DFT results

formula & space group & method & result \\
\hline
Na2CrO3 & Fddd & r2SCAN & cell volume 987.8 Å³; number of atoms in the cell 96 \\
natrochalcite-type RbCu$_{2}$H$_{3}$Se$_{2}$O$_{10}$ & - & r2SCAN+U & cell volume 429.5 Å³; number of atoms in the cell 36; volume per atom 11.93 Å³ \\
orthorhombic CdGeAsP & I2$_{1}$2$_{1}$2$_{1}$, #24 & HSE06 & cell volume 381.8 Å³; number of formula units Z 4 \\
trigonal Au$_{2}$CuIn & P3m1, #156 & PBEsol & cell volume 67.95 Å³; number of formula units Z 1 \\
tetragonal Np$_{2}$Zr$_{2}$O$_{5}$Se$_{2}$ & I4/mmm, #139 & r2SCAN & cell volume (22 atoms) 401.7 Å³; volume per atom 18.26 Å³ \\
MgNb2Pt9 & P4/mmm & r2SCAN & cell volume (12 atoms) 186.7 Å³ \\
monoclinic NbPt$_{5}$ & P2/m, #10 & HSE06 & cell volume (6 atoms) 92.38 Å³ \\
cubic niobium(III) nitride & - & PBE & cell volume (8 atoms) 86.35 Å³ \\